According to r²SCAN, cubic phosphorus pentabromide (PBr5) in F-43m, No. 216 has a formation energy of -0.34 eV per atom. In experiments on PBr5 (Pbcm), the formation enthalpy is -64.5 kcal/mol (298 K).

At the r²SCAN level, monoclinic B1 C2 N1 in Cm, No. 8 shows a bulk modulus of 137 GPa. In the lab, B1 C2 N1 (cubic) shows a bulk modulus of 282 GPa (298 K, extrapolated to zero pressure, X-ray diffraction compression).

At the r2SCAN+rVV10 level, monoclinic As1 H1 K4 in C2/c, No. 15 shows a distance to the next valence band of 0.00 eV.

At the r²SCAN level, LaPtSn3 in Cmmm shows a states at Fermi level with spin-orbit coupling of 0.26 per eV per atom.

According to AM05, Sn replacing Sb (SnSb) (site 1 of 3) in orthorhombic Ca2 Pd3 Sb4 Ti1 in C222, No. 21 (1-in-12 replacement) (remark: doubtful) has a net spin moment of the cell of 0.205 μB.

According to r²SCAN, orthorhombic Cu1 O5 Rh1 Sr2 in Cmc21, No. 36 has a nearest neighbours (Cu–O) of 1.81 Å, a nearest neighbours (Rh–O) of 1.97 Å and a nearest neighbours (Sr–O) of 2.51 Å.

At the r²SCAN level, cubic Au4 Ca1 Sn1 in F-43m, No. 216 shows a states at Fermi level with spin-orbit coupling of 0.21 per eV per atom.

According to optB88-vdW, tetragonal Cu1 Ga2 Pt1 Sr1 in P4/nmm, No. 129 ((001) in-plane biaxial strain of +1.5%) (remark: doubtful) has a density of states within about 0.2 eV of the Fermi level of 0.486 states/eV per atom.

According to SevenNet-l3i5 (machine-learned potential), monoclinic Bi1 F1 O2 Pb1 in P21/m, No. 11 has a volume of 19.0 Å³ per atom.

According to r²SCAN, orthorhombic Cr1 Mn1 S4 Zn1 in Imma, No. 74 has a formation energy of -0.98 eV per atom.

At the a dielectric-dependent hybrid + SOC level, the LaSc0.25Ga0.75O3/LaScO3 heterojunction, (001) orientation, at the in-plane lattice constant of SrSnO3 shows a hole barrier from the first layer into the second of 0.027 eV, a computed first layer's gap of 6.161 eV and a computed second layer's gap of 6.173 eV.

According to r2SCAN+rVV10 with HSE06 band edges, the AgGaTe2(110)/TiO2(100) (P42/mnm) heterointerface has a valence offset (film less substrate) of 2.94 eV and a conduction offset (film less substrate) of 0.626 eV.